{"formula": "La₃HfSb₅", "sg": "P6₃/mcm, No. 193", "xc": "r2SCAN+rVV10", "distance to the convex hull [meV per atom]": 0.0, "cohesive energy [eV/atom]": 4.92, "electronic density of states at the Fermi level N(E_F) [per eV per atom]": 0.31, "band-structure Sommerfeld coefficient γ_band [mJ/(mol K²)]": 6.48, "calculated density [g/cm3]": 7.85, "ΔE_f with SOC [eV/atom]": -1.224}
{"formula": "Si–Al–B–O glass (28.8 at.% Si, 3.4 at.% Al, 2.1 at.% B and 65.8 at.% O)", "xc": "r2SCAN+rVV10", "remark": "a learned potential made the glass", "phonon entropy S_ph (T = 300 K) [k_B per atom]": 1.70, "zero-point vibrational energy [meV per atom]": 105}
{"formula": "In2CrSe4", "sg": "Imma", "xc": "r2SCAN+rVV10", "distance to the convex hull [meV per atom]": 37, "cohesive energy [eV/atom]": 3.52, "electronic density of states at the Fermi level N(E_F) [per eV per atom]": 0.24, "band-structure Sommerfeld coefficient γ_band [mJ/(mol K²)]": 3.85, "calculated density [g/cm3]": 5.68}
{"formula": "MgPd₅P", "sg": "P4/mmm, No. 123", "xc": "DFT-r2SCAN", "300 K volume [A^3/atom]": 15.25, "ρ(300 K) [g/cm3]": 9.14, "static bulk modulus B_0 [GPa]": 158, "0 K bulk modulus [GPa]": 155, "300 K bulk modulus [GPa]": 150, "heat capacity C_p at 300 K [J/(mol K)]": 168.7}
{"formula": "NbRh₂Pt₆", "sg": "C2/m, No. 12", "xc": "DFT-r2SCAN", "distance to the convex hull [meV per atom]": 62, "cohesive energy [eV/atom]": 6.05, "electronic density of states at the Fermi level N(E_F) [per eV per atom]": 1.06, "band-structure Sommerfeld coefficient γ_band [mJ/(mol K²)]": 22.50, "calculated density [g/cm3]": 17.93, "ΔE_f with SOC [eV/atom]": -0.335}
{"formula": "CaMgSn", "sg": "P4/nmm, No. 129", "xc": "PET-OMAD-S (machine-learned potential)", "absolute entropy at 298.15 K [J/(mol K)]": 108.45}
{"formula": "Al–O–N glass (44.3 at.% Al, 34 at.% O and 21.7 at.% N)", "xc": "r2SCAN+rVV10", "remark": "a learned potential made the glass", "phonon entropy S_ph (T = 300 K) [k_B per atom]": 1.49, "zero-point vibrational energy [meV per atom]": 93.1}
{"formula": "Mg₂Ir₅CuB₂", "sg": "P4/mbm, No. 127", "xc": "DFT-r2SCAN", "distance to the convex hull [meV per atom]": 0.0, "cohesive energy [eV/atom]": 5.95, "electronic density of states at the Fermi level N(E_F) [per eV per atom]": 0.38, "band-structure Sommerfeld coefficient γ_band [mJ/(mol K²)]": 8.9, "calculated density [g/cm3]": 14.29, "ΔE_f with SOC [eV/atom]": -0.400}
{"formula": "Ta₂V₄Au₃C₃", "sg": "C2/c, No. 15", "xc": "DFT-r2SCAN", "distance to the convex hull [meV per atom]": 26, "cohesive energy [eV/atom]": 6.10, "electronic density of states at the Fermi level N(E_F) [per eV per atom]": 0.66, "band-structure Sommerfeld coefficient γ_band [mJ/(mol K²)]": 18.7, "calculated density [g/cm3]": 12.54, "ΔE_f with SOC [eV/atom]": -0.472}
{"formula": "Ni₄Mg₃In₅", "sg": "P4̄3m, No. 215", "case": "on the lattice of Pt4Mg3In5", "xc": "PBEsol+DMFT", "Sommerfeld coefficient γ [mJ/(mol K²)]": 26.83}
{"formula": "SrBi₂PuO₈", "sg": "Cmmm, No. 65", "xc": "DFT-r2SCAN", "distance to the convex hull [meV per atom]": 123, "cohesive energy [eV/atom]": 4.63, "electronic density of states at the Fermi level N(E_F) [per eV per atom]": 0.17, "band-structure Sommerfeld coefficient γ_band [mJ/(mol K²)]": 4.7, "calculated density [g/cm3]": 7.61, "ΔE_f with SOC [eV/atom]": -1.908}
{"formula": "Mg₄Pd₅Ga", "sg": "P4/mmm, No. 123", "xc": "DFT-r2SCAN", "distance to the convex hull [meV per atom]": 15, "cohesive energy [eV/atom]": 3.72, "electronic density of states at the Fermi level N(E_F) [per eV per atom]": 0.37, "band-structure Sommerfeld coefficient γ_band [mJ/(mol K²)]": 8.6, "calculated density [g/cm3]": 7.51}